Calculated properties

[r2SCAN + SOC] MgVPt2 in No. 123: magnetic anisotropy constant = 0.90 MJ/m³, magnetic anisotropy energy = 0.33 meV per magnetic atom
[r2SCAN + SOC] Cs3TlMn2Cl8 in No. 164: magnetic anisotropy constant = -0.057 MJ/m³, magnetic anisotropy energy = -0.085 meV per magnetic atom
[r2SCAN + SOC] CaScNi10 in No. 47: magnetic anisotropy constant = 0.56 MJ/m³, magnetic anisotropy energy = 0.054 meV per magnetic atom, magnetic anisotropy field = 4.4 T, magnetic hardness parameter = 2.65, bound on the energy product = 20 kJ/m³, spin magnetisation = 0.32 T
[r2SCAN + SOC] Ca2Cr(PO4)2·2H2O in No. 2: magnetic anisotropy constant = 0.32 MJ/m³, magnetic anisotropy energy = 0.39 meV per magnetic atom, magnetic anisotropy field = 3.4 T, magnetic hardness parameter = 2.64, bound on the energy product = 12 kJ/m³, spin magnetisation = 0.24 T
[r2SCAN + SOC] V12CrGe3 in Pmmm: magnetic anisotropy constant = 0.012 MJ/m³, magnetic anisotropy energy = 0.016 meV per magnetic atom, spin magnetisation = 0.06 T
[r2SCAN + SOC] InGaVF6 in P312: magnetic anisotropy constant = 0.030 MJ/m³, magnetic anisotropy energy = 0.028 meV per magnetic atom
[r2SCAN + SOC] WMnIr2 in No. 139: magnetic anisotropy constant = 8.97 MJ/m³
[r2SCAN + SOC] Li2CrCl4 in No. 15: magnetic anisotropy constant = 0.39 MJ/m³, magnetic anisotropy energy = 0.35 meV per magnetic atom
[r2SCAN + SOC] Sr2Ni2GeN in No. 71: magnetic anisotropy constant = 0.15 MJ/m³, magnetic anisotropy energy = 0.055 meV per magnetic atom, spin magnetisation = 0.10 T
[r2SCAN + SOC] CuCrGeS4 in Imma: magnetic anisotropy constant = 0.022 MJ/m³, magnetic anisotropy energy = 0.017 meV per magnetic atom
[r2SCAN + SOC] Bi4MnS7 in No. 12: magnetic anisotropy constant = 0.32 MJ/m³, magnetic anisotropy energy = 0.59 meV per magnetic atom
[r2SCAN + SOC] Ca3MnO4 in No. 65: magnetic anisotropy constant = 0.013 MJ/m³, magnetic anisotropy energy = 0.0084 meV per magnetic atom
[r2SCAN + SOC] SrFeRhP2 in I-4m2: magnetic anisotropy constant = 0.36 MJ/m³, magnetic anisotropy energy = 0.20 meV per magnetic atom
[r2SCAN + SOC] Li4Fe2O5 in Cmmm: magnetic anisotropy constant = 0.23 MJ/m³, magnetic anisotropy energy = 0.071 meV per magnetic atom
[r2SCAN + SOC] CoNi in No. 8: magnetic anisotropy constant = 0.80 MJ/m³, magnetic anisotropy energy = 0.053 meV per magnetic atom, magnetic anisotropy field = 1.4 T, magnetic hardness parameter = 0.70, bound on the energy product = 407 kJ/m³, spin magnetisation = 1.43 T [experiment: Co0.5Ni0.5 (alloy, Fm-3m): magnetic anisotropy constant -0.0108 MJ/m³ (293 K, K1; composition in %); Co0.5Ni0.5 (alloy, fcc, Fm-3m): saturation moment per atom 1.173 μB (298 K)]
[r2SCAN + SOC] YFeC2 in No. 9: magnetic anisotropy constant = 0.19 MJ/m³, magnetic anisotropy energy = 0.057 meV per magnetic atom
[r2SCAN + SOC] Mg4MnSe5 in No. 82: magnetic anisotropy constant = 0.0005 MJ/m³, magnetic anisotropy energy = 0.0009 meV per magnetic atom
[r2SCAN + SOC] Ni4Pt5 in No. 139: magnetic anisotropy constant = -3.42 MJ/m³, magnetic anisotropy energy = -0.65 meV per magnetic atom, spin magnetisation = 0.53 T
[r2SCAN + SOC] Pd2CrSe6 in No. 12: magnetic anisotropy constant = 0.46 MJ/m³, magnetic anisotropy energy = 0.55 meV per magnetic atom, spin magnetisation = 0.16 T
[r2SCAN + SOC] Fe5Ir4 in No. 139: magnetic anisotropy constant = 15.1 MJ/m³, magnetic anisotropy energy = 2.2 meV per magnetic atom
[r2SCAN + SOC] TaFeGe in No. 129: magnetic anisotropy constant = -9.58 MJ/m³, magnetic anisotropy energy = -2.6 meV per magnetic atom
[r2SCAN + SOC] BaNi2In in Cmcm: magnetic anisotropy constant = 0.25 MJ/m³, magnetic anisotropy energy = 0.074 meV per magnetic atom, spin magnetisation = 0.08 T
[r2SCAN + SOC] VWSb in I4/mmm: magnetic anisotropy constant = -1.54 MJ/m³, magnetic anisotropy energy = -0.55 meV per magnetic atom
[r2SCAN + SOC] NbCoRuAl in No. 216: magnetic anisotropy constant = -0.36 MJ/m³, magnetic anisotropy energy = -0.12 meV per magnetic atom
[r2SCAN + SOC] CrRuF6 in R-3: magnetic anisotropy constant = -2.31 MJ/m³, magnetic anisotropy energy = -0.69 meV per magnetic atom, spin magnetisation = 0.24 T
[r2SCAN + SOC] manganese diboride in No. 71: magnetic anisotropy constant = 0.26 MJ/m³, magnetic anisotropy energy = 0.11 meV per magnetic atom, spin magnetisation = 0.19 T [experiment: MnB2 (P6/mmm): saturation moment per atom 0.19 μB (per Mn atom, corrected for Mn3B4 impurity)]
[r2SCAN + SOC] YMgCrS4 in No. 74: magnetic anisotropy constant = 0.016 MJ/m³, magnetic anisotropy energy = 0.015 meV per magnetic atom
[r2SCAN + SOC] Hf2FeRh in P4/mmm: magnetic anisotropy constant = 0.54 MJ/m³, magnetic anisotropy energy = 0.22 meV per magnetic atom, spin magnetisation = 0.14 T
[r2SCAN + SOC] YMn2PN in No. 63: magnetic anisotropy constant = 0.15 MJ/m³, magnetic anisotropy energy = 0.032 meV per magnetic atom
[r2SCAN + SOC] KAg2FeV2O8 in P-3: magnetic anisotropy constant = -0.21 MJ/m³, magnetic anisotropy energy = -0.25 meV per magnetic atom
[r2SCAN + SOC] Y3NbFe8 in No. 160: magnetic anisotropy constant = 0.12 MJ/m³, magnetic anisotropy energy = 0.016 meV per magnetic atom, magnetic anisotropy field = 0.34 T, magnetic hardness parameter = 0.44, bound on the energy product = 143 kJ/m³, spin magnetisation = 0.87 T
[r2SCAN + SOC] MnPd7P2 in No. 139: magnetic anisotropy constant = -0.16 MJ/m³, magnetic anisotropy energy = -0.15 meV per magnetic atom, spin magnetisation = 0.36 T